Calculated properties

With r2SCAN, we obtain for Mg3Al14O24 (Cm) (at 600 K) a phonon frequency below which 50% of the heat is carried for a grain size of 100 nm of 118 cm^-1 and a phonon frequency below which 90% of the heat is carried for a grain size of 100 nm of 240 cm^-1.
Calculations on CB electrons in Zn4Si2O7(OH)2·H2O (Imm2) with HSE06 + spin-orbit coupling yield a Seebeck coefficient at 600 K and a carrier concentration of 1e+18 cm⁻³ of -476 uV/K, a Seebeck coefficient at 600 K and a carrier concentration of 1e+19 cm⁻³ of -281 uV/K and a Seebeck coefficient at 600 K and a carrier concentration of 1e+20 cm⁻³ of -112 uV/K.
With r2SCAN, we obtain for K3Pa2NpN6 (C2/m) a theoretical min. direct gap of 1.06 eV and a theoretical band-gap energy (incl. SOC) of 0.89 eV.
With r2SCAN, we obtain for ZnPt4Ni3 (I4/mmm) (remark: metallic, and in good metals electrons carry most of the heat) a carrier thermal conductivity LσT at 300 K calculated with PBEsol of 56 W/m-K, a B/G ratio of 2.52, a speed of sound (longitudinal) of 4.60 km/s, a vt of 2.34 km/s, a mean sound velocity vm of 2.62 km/s, a ΘD of 329 K and a κph,min of 0.92 W/m-K.
With r2SCAN, we obtain for GaGeAsS (P3m1) a powder SHG coefficient of 15.9 pm/V, a maximum SHG coefficient d for parallel pump and harmonic polarizations of 22.8 pm/V and a Miller's ratio of 0.040 pm/V.
Calculations on MnZnSi2O6 (C2/c) with r2SCAN+U yield a cV(298 K) of 0.618 J/g·K.
Calculations on Ca2Rb2O3 (P2_1/c) with r2SCAN shifted to the HSE06 gap yield a photon energy hν at the 1 per micron onset of direct absorption of 4.36 eV, a theoretical absorption onset relative to the band gap of 0.48 eV, a photon energy hν at the 10 per micron onset of direct absorption of 5.21 eV, a direct optical absorption coefficient α at λ = 589 nm of 0.00 per μm and a photovoltaic efficiency limit of a 0.5 μm film from direct optical transitions of 0.0 %.
Calculations on Y3Ag2Zn4 (C2/m) with r2SCAN yield a ρ × λ (worst axis) of 13.8 ×10⁻¹⁶ Ω m².
Calculations on UGa2PbCl8 (P2/m) with r2SCAN+rVV10 yield a net magnetization of 0.2 μB per atom.
With r2SCAN, we obtain for Zn4Ru (I4/m) a net magnetization of 0.0 μB per atom.
With HSE06 with r2SCAN's spin-orbit shift, we obtain for a bilayer with LaOBr on top of BiTeI a theoretical band gap Eg of LaOBr of 5.54 eV.
Calculations on BaCaSn (Pnma) with a model fitted to full electron-phonon transport (PBEsol, on bands fitted to HSE06's) yield an optimal orientation-averaged n-type S²σ from a model fitted to full e-ph matrix elements of 10 μW/(cm K²).
Calculations on Fe5Co6Ge (Immm) with r2SCAN yield an average QTAIM charge of Fe of 0.31 e, an average QTAIM charge of Co of -0.23 e and an average QTAIM charge of Ge of -0.20 e.
With r2SCAN+rVV10, we obtain for CuLaBaTe3 (P2_1/m) a Ba rms displacement from equilibrium along a, ⟨u_a²⟩^(1/2), at 298 K of 0.116 Å, a r.m.s. amplitude of vibration of barium parallel to the b axis at 298 K of 0.105 Å, a u_rms,∥c(Ba, 298 K) of 0.123 Å, a La rms displacement from equilibrium along a, ⟨u_a²⟩^(1/2), at 298 K of 0.104 Å, a r.m.s. amplitude of vibration of lanthanum parallel to the b axis at 298 K of 0.094 Å and a u_rms,∥c(La, 298 K) of 0.121 Å.
With r2SCAN, we obtain for In3Cu2La2 (C2/m) an interband contribution to ε2 at 0.5 eV of 69, an interband contribution to ε2 at 0.75 eV of 59, an interband contribution to ε2 at 1 eV of 46, an interband contribution to ε2 at 1.25 eV of 34, an interband contribution to ε2 at 1.5 eV of 31 and an interband contribution to ε2 at 2 eV of 21.
With SevenNet-l3i5 (machine-learned potential), we obtain for Zr4N2SbS (P-6m2) (remark: doubtful: it relaxed to a cell whose proportions differ from the given one's by over 8%) a B0 of 166 GPa.
With r2SCAN, we obtain for Ga2In2Ge (P4/mbm) a perceptual lightness L* of 93, a CIE a* of 0.00, a colour coordinate b* of 0.00 and a CIELAB chroma of 1.
Calculations on the (110) facet of SnHgK2Se4 (I-42m) with r2SCAN+rVV10 (remark: about 2.2 eV more on a face of like energy) yield a surface semi-local DFT electron affinity (EA) of 1.81 eV and a surface semilocal IP of 3.75 eV.
With r2SCAN, we obtain for Ni5Fe (C2/m) a magnetization of 1.17 T and a spin polarization P at the Fermi energy of -68 %.
With r2SCAN + spin-orbit coupling, we obtain for CB electrons in ordered CuGa0.5Al0.5O2 (P-3m1) a maximum power factor divided by relaxation time at 300 K of 3.2 ×10¹⁰ W/(m K² s), a maximum power factor divided by relaxation time at 600 K of 8.6 ×10¹⁰ W/(m K² s) and a maximum power factor divided by relaxation time at 900 K of 14 ×10¹⁰ W/(m K² s).
Calculations on MnTeSe (F-43m) with r2SCAN yield an electric field gradient Vzz at Mn of -0.90 ×10²¹ V/m², an asymmetry parameter η of the Mn EFG tensor of 0.75, an absolute value of the nuclear quadrupole coupling constant of manganese of 7.19 MHz, a highest pure quadrupole resonance frequency of manganese of 1.98 MHz, an electric field gradient Vzz at Te of 3.32 ×10²¹ V/m² and an asymmetry parameter η of the Te EFG tensor of 0.21.
Calculations on a H interstitial in LiVO5Te (P2_12_12_1) with HSE06 yield a charge-state transition level (+1/0) referenced to the VBM of 1.68 eV and a charge-state transition level (+1/0) under the CBM of 2.34 eV.
Calculations on GaCu6Ge (Pmm2) with r2SCAN yield an electric field gradient Vzz at Ga of 0.80 ×10²¹ V/m², an asymmetry parameter η of the Ga EFG tensor of 0.44, an absolute value of the nuclear quadrupole coupling constant of gallium of 3.31 MHz, a highest pure quadrupole resonance frequency of gallium of 1.71 MHz, an electric field gradient Vzz at Ge of -1.96 ×10²¹ V/m² and an asymmetry parameter η of the Ge EFG tensor of 0.49.
Calculations on SnAgSc (P6_3mc) with r2SCAN yield an average QTAIM charge of Sc of 1.54 e, an average QTAIM charge of Ag of -0.84 e and an average QTAIM charge of Sn of -0.69 e.